HSE06+D3 gives YHBr₂ [P6₃/mmc] a unit cell volume (8 atoms) of 169.1 Å³.
DFT-PBE predicts that Ta₂NbC₃ [P3̄m1] has a unit cell volume (6 atoms) of 67.46 Å³.
DFT-r2SCAN predicts that Sr₂TiZrO₆ [C2/m] has a unit cell volume of 258.2 Å³ and a number of formula units Z of 2.
r2SCAN+rVV10 predicts that BaGaN [Cmcm] has a unit cell volume (12 atoms) of 268.0 Å³ and a volume per atom of 22.33 Å³.
r2SCAN+rVV10 gives Cm₂BrCl₅ [Pm] a unit cell volume (8 atoms) of 202.2 Å³.
DFT-PBE predicts that Pd8Pt [I4/mmm] has a unit cell volume of 275.9 Å³ and a number of atoms in the cell of 18.
DFT-PBEsol predicts that Hf₂Zn [I4/mmm] has a unit cell volume (Z = 2) of 114.0 Å³ and a volume per atom of 19.00 Å³.
r2SCAN+D4 predicts that LiThNSe [R3̄m] has a unit cell volume (hexagonal axes, 24 atoms) of 454.8 Å³ and a volume per atom of 18.95 Å³.